First-principles data

r²SCAN+rVV10 predicts that orthorhombic ScSiH [#63] has an average volume per atom of 12.4 A^3/atom.
GGA-PBEsol predicts that rhombohedral YScAl2N4 [#166] (remark: without LO-TO splitting) has a highest phonon wavenumber at q = 0 (without LO–TO splitting) of 710 1/cm.
GGA-PBEsol gives hexagonal Mo2AsN [#187] a B_0 of 265 GPa.
r²SCAN gives tetragonal NbMoN [#129] a ρ_calc of 9.05 g/cm3, a decomposition energy ΔE_d (compound minus competing phases) of -5 meV per atom, an atomisation energy per atom of 6.51 eV atom⁻¹ and a N(E_F) of 0.27 per eV per atom.
r²SCAN predicts that orthorhombic Rb3Au7 [#65] has a lowest principal plasma energy of 2.51 eV, a solar absorptivity of a planar surface of 56 %, a quasi-static Q_LSPR (−ε_1/ε_2) at 633 nm of 0.00, a reflectance R at λ = 633 nm of 33 %, a light transmittance τ_v of a layer of thickness 10 nm under daylight illumination of 42 % and a reflectance difference between polarizations at 633 nm of 26 points.
DD-r²SCANH gives ferroelectric NaNO2 an energy by which the lowest direct gap exceeds the band gap with the DD-r2SCANH functional of 0.20 eV.
RPBE against the same mixture predicts that cubic HfZr3 [#221] (compare: mixture) has a RPBE reaction energy for formation from the competing phases of 69 meV per atom.
r²SCAN+U predicts that monoclinic Mn2O(PO4) [#15] has a ρ_calc of 3.97 g/cm3 and a decomposition energy ΔE_d (compound minus competing phases) of 21 meV per atom.
CHGNet 0.3.0 (machine-learned potential) gives NiRu [P4/mmm] (remark: without LO-TO splitting) a highest phonon wavenumber at q = 0 (without LO–TO splitting) of 181 1/cm.
HSE gives tetragonal GaGeSbO6 [#102] an E_form of -1.66 eV atom⁻¹.
r²SCAN predicts that rhombohedral Bi3ScO3F6 [#148] has a ρ_calc of 6.78 g/cm3, a decomposition energy ΔE_d (compound minus competing phases) of 60 meV per atom and an atomisation energy per atom of 4.50 eV atom⁻¹.
GGA-PBE predicts that cubic CdO [#216] has a maximum zone-centre vibrational frequency of the computational cell of 436.6 1/cm.
r²SCAN predicts that tetragonal Na2Ta3W6H10 [#139] has a ρ_calc of 12.11 g/cm3, an atomisation energy per atom of 4.67 eV atom⁻¹ and a N(E_F) of 0.31 per eV per atom.
r²SCAN gives GaAlSb2 [P-4m2] a computed smallest valence-to-conduction band separation at the same k-point of 0.88 eV.
r²SCAN gives trigonal GaAl2NP2 [#156] (under biaxial strain of -0.75% in the (0001) plane) an out-of-plane strain normal to (0001) of 0.348 %.
GGA-PBE gives tetragonal ScAlN2 [#123] an electron band mass of 0.24 m0.
DFT-LDA gives TaWSe4 [Pmmn] (remark: doubtful) an electronic DOS in a window of about ±0.4 eV centered on the Fermi energy of 0.461 states/eV per atom.
r²SCAN+rVV10 predicts that RbCoMn3O8 [Cm] has an average volume per atom of 10.3 A^3/atom.
r²SCAN+rVV10 predicts that monoclinic Ba2NHI2 [#14] has a G of 7.3 GPa and an elastic modulus of 19.9 GPa.
r²SCAN predicts that orthorhombic IrSbSe [#29] has a ρ_calc of 10.80 g/cm3, a decomposition energy ΔE_d (compound minus competing phases) of -122 meV per atom and an atomisation energy per atom of 4.61 eV atom⁻¹. In the lab, IrSbSe (pyrite type, P213) shows a density of 11.04 g/cm³ (298 K, ordered, X-ray density).
rev-vdW-DF2 gives hexagonal BAs [#194] (under biaxial strain of +1.5% in the (0001) plane) an out-of-plane strain normal to (0001) of -0.019 %.
revPBE+D3(BJ) gives In2AlAs2Sb [I-4m2] (on the lattice of In2GaAs2Sb) (remark: doubtful: the gap is so narrow that the bands may be crossed or inverted) a computed minimum direct energy gap of 0.067 eV.
r²SCAN, for the best-conducting or the mean polarisation gives orthorhombic HfTaB3 [#63] (remark: above a zero of ε1 at 1.64 eV that is too damped to count) a ħω_p of the lowest plasmon (most conductive polarisation or polarisation average) of 23.02 eV.
r²SCAN gives tetragonal Sr2CuWO6 [#87] a ρ_calc of 6.94 g/cm3, a decomposition energy ΔE_d (compound minus competing phases) of 15 meV per atom and an atomisation energy per atom of 5.76 eV atom⁻¹.